First-principles data

Q: What does r2SCAN give for BaCaZn<sub>2</sub>Ga<sub>2</sub>O<sub>7</sub> (Pna2<sub>1</sub>)?
A: The cell volume (Z = 4) is 711.4 Å³.

Task: estimate the LDA result for HfV2S4Se2 (P-3m1) (remark: doubtful).
Answer: cell volume 163.3 Å³ and number of formula units Z 1

Q: What does revPBE give for CsSCN (Pnma) (remark: it relaxed far from the starting structure)?
A: The cell volume (Z = 4) is 589.6 Å³.

Task: estimate the PBEsol result for RhCu<sub>2</sub>Al<sub>4</sub> (Cmmm).
Answer: cell volume (Z = 2) 198.7 Å³

Q: What does r2SCAN give for Ta<sub>4</sub>Tc (R-3m)?
A: The cell volume (hexagonal axes) is 256.5 Å³, the number of formula units Z is 3 and the volume per atom is 17.10 Å³.

Q: What does PET-OMat-S (machine-learned potential) give for CePd2Ga2 (P4/nmm)?
A: The cell volume (10 atoms) is 194.4 Å³.

Task: estimate the r2SCAN result for Sc<sub>3</sub>Hf<sub>11</sub>C<sub>13</sub> (R3m).
Answer: cell volume (hexagonal axes) 1062 Å³ and number of atoms in the cell 81

Q: What does r2SCAN give for 1T-VTe<sub>2</sub> (remark: doubtful)?
A: The cell volume (3 atoms) is 83.01 Å³.

Q: What does r²SCAN+rVV10 give for BaAc<sub>2</sub>Te<sub>4</sub> (I-42d)?
A: The cell volume is 1022 Å³ and the number of atoms in the cell is 28.

Q: What does r2SCAN give for Mg<sub>2</sub>TaN<sub>3</sub> (C2/m)?
A: The cell volume is 249.4 Å³, the number of atoms in the cell is 24 and the volume per atom is 10.39 Å³.

Task: estimate the r2SCAN result for MgZr(BO<sub>3</sub>)<sub>2</sub> (R-3).
Answer: cell volume (hexagonal axes) 296.7 Å³ and number of atoms in the cell 30

Q: What does r2SCAN give for KMg<sub>2</sub>Cd<sub>2</sub>As<sub>3</sub> (R-3m)?
A: The cell volume (hexagonal axes) is 615.9 Å³ and the number of atoms in the cell is 24.

Task: estimate the r2SCAN result for BaSr<sub>2</sub>Lu<sub>4</sub>O<sub>9</sub> (R3).
Answer: cell volume (hexagonal axes, 48 atoms) 746.0 Å³ and volume per atom 15.54 Å³

Q: What does MACE-MPA-0 (machine-learned potential) give for Rb<sub>2</sub>CdSe<sub>2</sub>O<sub>6</sub> (R-3m)?
A: The cell volume (hexagonal axes, 33 atoms) is 599.2 Å³.

Task: estimate the TM result for In2Al3P5 (I-4m2).
Answer: cell volume 442.5 Å³ and number of formula units Z 2

Task: estimate the PET-MAD-S 1.6 (machine-learned potential) result for Sn5Ge2Si3 (Imm2).
Answer: cell volume (20 atoms) 556.3 Å³